Calculated properties

DFT-HSE06 gives MgCd2Te3 (space group Cc) a HSE06 Raman efficiency of the most intense line above 50 cm⁻¹ of 114.9 10⁻⁹ per cm and steradian, a HSE06 differential Raman cross section per unit volume summed over all non-LO lines above 50 cm⁻¹ of 481.7 10⁻⁹ per cm and steradian, a fraction of the total integrated Raman intensity in the strongest peak (HSE06) of 24 % and an ω_max(Γ) in HSE06 without LO-TO splitting of 252 cm⁻¹.
r2SCAN+rVV10 gives P4_12_12 Ti5Si4 (001) on an I-42d ZnSiAs2 (110) substrate a shortest nearest-neighbor distance across the interface of 2.28 Å and an interfacial dipole of -1.13 eV.
r2SCAN+rVV10 predicts that R-3m PdCoO2(0001) on P-6m2 WN(0001) has an ideal work of separation (W_sep) of 6.94 J/m^2, a shortest nearest-neighbor distance across the interface of 2.66 Å and a contact potential difference Φ(film) − Φ(substrate) of -0.846 eV.
r2SCAN+rVV10 gives P4mm BaTiO3(100) on P-3m1 La2O2S(01-11) an ideal work of separation (W_sep) of 1.49 J/m^2 and a shortest nearest-neighbor distance across the interface of 1.98 Å.
DFT-r2SCAN gives BaAl4O7 (space group C2/c, monoclinic) (at 600 kelvin) a median mean free path Λ of thermal energy carriers of 9.8 nm, a median group velocity of heat-carrying phonons of 3.0 km/s and a τ_median of heat-conducting phonons of 4.8 ps.
DFT-r2SCAN gives Br_i in melt-quenched amorphous SiO2 (site-mean value, εF = 0 at VBM, with solid Br2 as the reservoir) (remark: the same calculation in HSE06 failed its lab check; a learned potential made the glass) a defect formation energy E_f in the +1 charge state of 0.32 eV, a defect formation energy E_f in the 0 charge state of 1.15 eV and a defect formation energy E_f in the -1 charge state of 4.20 eV.
DFT-r2SCAN predicts that the (001) surface plane of Y5Ga3 (space group P4/ncc, tetragonal) (terminated by Ga over 4 Y) has an outward relaxation of surface Ga atoms relative to the slab center of -0.48 Å.
DFT-HSE06 predicts that Tl2BaMoBr8 (space group P2/m, monoclinic) has a largest magnitude of the magnetisation integrated over one Mo-centred atomic sphere of 1.95 μB.
DFT-r2SCAN predicts that Ca3Cu4Zn4 (space group I-43m, cubic) has a formation energy from the elements of -0.2 eV atom⁻¹.
r2SCAN with HSE06 band edges predicts that Bi_Ag in AgBi2InS5 (space group Cmc2_1, orthorhombic) has an ε(+2/−2) − Ev of 1.47 eV, an Ec − ε(+2/−2) of 0.39 eV, an ε(−2/−4) − Ev of 1.63 eV and an Ec − ε(−2/−4) of 0.24 eV.
r2SCAN+rVV10 shifted to the HSE06 gap gives C14H18Br4GeN2 (space group C2/m) a RI at 589 nm (along b) of 1.77, a n (E ∥ a, λ = 589 nm) of 1.91 and a refractive index at 589 nm normal to the ab plane of 1.97.
r2SCAN+rVV10 with HSE06 band edges predicts that Fm-3m YB12 (110)/P3_121 Te (10-10) (remark: this method failed a lab check: a barrier's change between two metals on one substrate) has an Ec − EF at the interface of 0.46 eV and an EF − Ev at the interface of -0.05 eV.
DFT-r2SCAN gives C_i in melt-quenched amorphous La2Si2O7 (site average, EF − EV = 0, C reference: graphite) (remark: the same calculation in HSE06 failed its lab check; a learned potential made the glass) a defect formation energy E_f in the -2 charge state of 10.19 eV, a defect formation energy E_f in the -3 charge state of 13.99 eV and a defect formation energy E_f in the -4 charge state of 17.23 eV.
r2SCAN+rVV10 gives Cs2Sr3I8 (space group C2/m, monoclinic) an energy above the ground-state hull of 54 meV atom⁻¹, a cohesive energy (E_coh) of 3.33 eV atom⁻¹, a ρ of 3.68 g/cm3 and a formation energy with SOC of -1.855 eV atom⁻¹.
DFT-r2SCAN gives P 2p in chalcopyrite-type CuPN2 (reference: CoP, in space group 62) a binding energy with respect to the top of the valence band of 132.95 eV, a core-level ΔEb of 3.45 eV, an initial-state contribution to the core-level shift of 1.93 eV and a screening contribution to the core-level shift of 1.52 eV.
DFT-r2SCAN predicts that Nb2SiO (space group P4/mmm) (along: 0 0 1) has an ideal tensile strength in the [001] direction of 27.5 GPa and a tensile strain at maximum stress of 52 %.
DFT-PBEsol predicts that Ti2GeO (space group R3m) has a N(E) within ~0.2 eV of EF of 0.623 states/eV per atom, an average vF of 2.666 10⁵ m/s, an isotropic shear modulus μ (Hill approximation) of 38.00 GPa, a Hill-averaged Young's modulus of 106.2 GPa, a c11 of 279.8 GPa and a c12 of 100.6 GPa.
DFT-HSE06 predicts that the Zr_Al-La_Al associate in α-Al2O3 has an ε(+3/+2) − Ev of 0.07 eV, an Ec − ε(+3/+2) of 8.03 eV, an ε(+2/+1) − Ev of 0.47 eV, an Ec − ε(+2/+1) of 7.64 eV, an ε(+1/0) − Ev of 6.12 eV and an Ec − ε(+1/0) of 1.99 eV.
DFT-PBEsol predicts that YCuBC (space group P4/nmm, tetragonal) has a computed Eg of 0.0 eV.
MACE-MPA-0 (machine-learned potential) predicts that V6AlGa (space group Pm-3) has an atomic volume of 14 A^3/atom.
r2SCAN+rVV10 predicts that I4/m Zr5Te4 (100) on a P-4m2 Ga2AsP (100) [zincblende (110)] substrate has a shortest nearest-neighbor distance across the interface of 2.68 Å and an interfacial dipole of -0.64 eV.
r2SCAN+rVV10 shifted to the HSE06 gap predicts that EuAl2Cl8 (space group P2/c, monoclinic) has an absorption threshold for vertical transitions at α = 1 μm⁻¹ of 4.27 eV, a computed E_onset − Eg of 0.28 eV, an absorption threshold for vertical transitions at α = 10 μm⁻¹ of 8.94 eV, a direct absorption coefficient at 589 nm of 0.00 per μm and a limiting efficiency of a 0.5-micrometre-thick solar cell based on the direct absorption spectrum of 0.0 %.
r2SCAN+DMFT at 600 K with a fixed double counting, paramagnetic gives Y2MoFe3 (space group P6_3/mmc, hexagonal) (double counting: fixed, bands: r2scan, kelvin: 600) a charge gap of the paramagnetic DMFT solution of 0.0 eV, a largest long-time local moment (z component, paramagnetic DMFT) of 0.59 μB and a maximum DMFT instantaneous local moment √⟨m_z²⟩ of 1.89 μB.
DFT-HSE06 predicts that La3YS4 (space group Cmmm, orthorhombic) has a N(E) within ~0.2 eV of EF of 0.433 states/eV per atom.